Computed values

## SrCa2Pb4S7 (P1)
r2SCAN+rVV10 results
cell volume: 357.6 Å³
number of formula units Z: 1
volume per atom: 25.54 Å³

## Mo2Ta2HfC5 (C2/m)
GGA-PBE results
cell volume (20 atoms): 223.1 Å³

## InAu2Gd2 (P4/mbm)
r²SCAN results
cell volume: 240.1 Å³
number of atoms in the cell: 10
volume per atom: 24.01 Å³

## AgCuSe (P212121)
r²SCAN results
cell volume: 213.8 Å³
number of formula units Z: 4
volume per atom: 17.82 Å³

## NaZnP (P4/nmm)
HSE results
cell volume (Z = 2): 113.3 Å³

## Al11Zn3CuMo5 (C2)
r²SCAN results
cell volume (40 atoms): 581.2 Å³

## Ir2CoNiSi2 (P3m1)
PET-OMat-S (machine-learned potential) results
cell volume (12 atoms): 148.7 Å³

## PtV4 (R-3m)
r²SCAN results
cell volume (hexagonal axes): 202.1 Å³
number of formula units Z: 3
volume per atom: 13.47 Å³

## Ir3Zr (P63/mmc)
r²SCAN results
cell volume: 124.7 Å³
number of atoms in the cell: 8

## TiPtCo2Si2 (P-4m2)
r²SCAN results
cell volume (Z = 1): 85.57 Å³

## disilicon dinitride oxide (Si2ON2) (Cmc21)
vdW-DF-cx results
cell volume: 238.6 Å³
number of atoms in the cell: 20

## HfTiZr4Si4 (P4/m)
PET-OMat-S (machine-learned potential) results
cell volume: 181.5 Å³
number of atoms in the cell: 10

## NiCo2Si6 (I4/mmm)
r²SCAN results
cell volume (18 atoms): 226.5 Å³

## ordered Hf0.75Ti0.25SSe (Cm)
r2SCAN+D3(BJ) results
cell volume (24 atoms): 554.8 Å³

## K2NiF4-type dicalcium silicate
GGA-PBEsol results
cell volume (14 atoms): 147.8 Å³

## V4Cr2Se9 (C2/c)
r²SCAN results
cell volume (Z = 4): 1205 Å³

## Al2Ni3Sb2 (Cm)
GGA-PBE results
cell volume (14 atoms): 227.9 Å³

## Nb8C7N (P-3m1)
GGA-PBE results
cell volume (16 atoms): 178.7 Å³
volume per atom: 11.17 Å³

## PtMo3Nb2Ta2 (Pmmm)
GGA-PBEsol results
cell volume: 130.6 Å³
number of formula units Z: 1
volume per atom: 16.32 Å³

## In4SiGe3O14 (R-3m)
GGA-PBEsol results
cell volume (hexagonal axes): 681.1 Å³
number of formula units Z: 3

## In2PdNi (Pmm2)
HSE results
cell volume (Z = 3): 196.3 Å³

## zinc-blende SnSi
GFN1-xTB (tight binding) results
cell volume: 219.5 Å³
number of formula units Z: 4

## ZnI2 (R-3m)
optB88-vdW results
cell volume (hexagonal axes): 603.2 Å³
number of atoms in the cell: 18
volume per atom: 33.51 Å³

## IrMoZrHf (F-43m)
HSE results
cell volume: 281.0 Å³
number of atoms in the cell: 16

## chalcopyrite BeSiAs2 (I-42d)
r²SCAN results
cell volume (Z = 4): 302.9 Å³
volume per atom: 18.93 Å³

## 2H-tin disulfide
RPBE results
remark: it relaxed far from the starting structure
cell volume (Z = 1): 94.80 Å³
volume per atom: 31.60 Å³

## SnAlCr2Ti4 (R-3m)
SevenNet-l3i5 (machine-learned potential) results
cell volume (hexagonal axes, Z = 3): 380.3 Å³
volume per atom: 15.85 Å³

## tantalum arsenide (TaAs) (P-62m)
PET-MAD-S 1.6 (machine-learned potential) results
cell volume (Z = 3): 120.4 Å³
volume per atom: 20.06 Å³

## Bi15Ni24CoS16 (Pm)
r2SCAN+rVV10 results
cell volume (Z = 1): 998.5 Å³

## AgPd3Mg4 (R-3m)
r²SCAN results
cell volume (hexagonal axes, Z = 3): 390.2 Å³

## B2 RuZr (Pm-3m)
PET-OMat-S (machine-learned potential) results
cell volume: 34.99 Å³
number of atoms in the cell: 2

## CeSeF (P4/nmm)
r²SCAN results
cell volume (Z = 2): 120.4 Å³